First-principles data

Calculations on Zn4O3Te (I-42m) with r²SCAN yield a unit cell volume (Z = 2) of 238.6 Å³.